DFT results

crystal; space group; functional; result
CoHf6Pt2; Amm2, no. 38; DFT-r2SCAN; "volume of the unit cell 343.4 Å³; number of atoms in the cell 18"
GaLa4Mg; P4/mmm, no. 123; DFT-PBEsol; "volume of the unit cell (Z = 1) 176.6 Å³; volume per atom 29.44 Å³"
ordered Sc0.5Ga0.5N; R-3m, no. 166; DFT-PBEsol; "unit cell volume (hexagonal axes) 123.6 Å³; number of atoms in the cell 12; volume per atom 10.30 Å³"
lithium fluoride; I41md, no. 109; r2SCAN+rVV10; unit-cell volume (8 atoms) 101.8 Å³
AuCuNi4Sn2; Amm2, no. 38; DFT-HSE06; "cell volume V (16 atoms) 221.2 Å³; volume per atom 13.82 Å³"
Ni6Pt; R-3m, no. 166; PET-OMat-S (machine-learned potential); unit cell volume (hexagonal axes, Z = 3) 246.1 Å³
AlY3; Pm-3m, no. 221; DFT-PBEsol; volume of the conventional unit cell (4 atoms) 104.7 Å³
NaPSr; P4/nmm, no. 129; BEEF-vdW; "conventional cell volume 156.6 Å³; number of atoms in the cell 6"
GeIr5Ti2; Pbam, no. 55; DFT-r2SCAN; volume of the conventional unit cell (Z = 2) 229.0 Å³
MnO6RhSr3; C2/c, no. 15; PBE+U; "unit-cell volume 610.3 Å³; number of formula units Z 4"
Co2NTi4; Fd-3m, no. 227; DFT-r2SCAN; "conventional cell volume (112 atoms) 1413 Å³; volume per atom 12.62 Å³"
Br4Cl2IrK2; I4/mmm, no. 139; DFT-PBEsol; "volume of the conventional unit cell 500.8 Å³; number of formula units Z 2; volume per atom 27.82 Å³"
Cu2SiTe3; Imm2, no. 44; DFT-PBEsol; "volume of the conventional unit cell 304.8 Å³; number of formula units Z 2"
C3N4Na4; I-42d, no. 122; DFT-r2SCAN; "conventional cell volume 660.4 Å³; number of atoms in the cell 44; volume per atom 15.01 Å³"
O7Tl2V3; C2/m, no. 12; r2SCAN+U; unit cell volume (48 atoms) 892.8 Å³
Zn2SO; P4/mmm; revPBE; "volume of the conventional unit cell 55.96 Å³; number of atoms in the cell 4"
C13H15ClO; P-1, no. 2; r2SCAN+rVV10; "volume of the conventional unit cell 548.4 Å³; number of formula units Z 2; volume per atom 9.140 Å³"
Ga3Ge2Sc3Zn; P-62m, no. 189; r2SCAN+D3(BJ); conventional cell volume (9 atoms) 155.0 Å³
PtNiCu2Al4; Pmmm; DFT-PBE; cell volume (Z = 1) 107.2 Å³
AgTeTl; Pnma, no. 62; optB88-vdW; "unit-cell volume 357.3 Å³; number of formula units Z 4"
AgBi2; I4/mcm, no. 140; DFT-r2SCAN; "volume of the unit cell 319.1 Å³; number of atoms in the cell 12; volume per atom 26.59 Å³"
Zn2AlGa3O8; R-3m; r2SCAN+D3(BJ)-ATM; "cell volume (hexagonal axes) 421.5 Å³; number of atoms in the cell 42"
La5Ge3; P63/mcm; DFT-r2SCAN; cell volume V (16 atoms) 490.9 Å³
O3SbSr; R3, no. 146; MACE-MPA-0+D3(BJ) (machine-learned potential); "unit cell volume (hexagonal axes, 30 atoms) 467.4 Å³; volume per atom 15.58 Å³"